DFT results

| Crystal | Symmetry | Case | Method | Remark | Result |
|---|---|---|---|---|---|
| SrAgF4 | I41/a | - | DFT-r2SCAN | - | separation of the two highest valence bands in the VBM spin channel 0.72 eV |
| hexagonal pentatitanium trisilicide | - | - | DFT (LDA) | - | N(E) within ~0.4 eV of EF 0.682 states/eV per atom |
| Sr2Ti2O5 | P4/mmm | - | DFT-r2SCAN | - | computed energy gap 0.00 eV |
| tetragonal BaLaFeHfO6 | I-4 | - | DFT-r2SCAN | not the ground state | calculated density 7.602 g/cm3; average nearest-neighbor distance ⟨dNN⟩ 2.155 Å; lattice parameter a 5.685 Å; unit-cell edge length c 8.200 Å |
| rhombohedral SrCd2TeO6 | R-3 | - | DFT-HSE06 | - | min. optical phonon freq. at Γ (imag. as negative) 77.50 cm⁻¹ |
| cubic MnRhPtGa | F-43m | - | WC | - | net magnetic moment μ 1.14 Bohr magnetons per atom |
| HfSiO4 | I41/amd | P on Si's site next to a vacancy of Si | DFT-HSE06 | P_Si–v_Si(+1) can rearrange into a lower defect; P_Si–v_Si can rearrange into a lower defect; shallow levels aren't counted | highest stable charge state 1 e |
| tetragonal Ni9AlSb2 | P4/mmm | - | DFT-r2SCAN | - | bare Drude plasma energy 2.43 eV; minimum Drude plasma frequency over polarization directions 1.94 eV; energy of the lowest-lying plasmon 17.52 eV; localized surface plasmon resonance quality factor −ε1/ε2 at 633 nm 0.55; solar energy absorption of an opaque layer 37 %; daylight transmission at 10 nm thickness 24 % |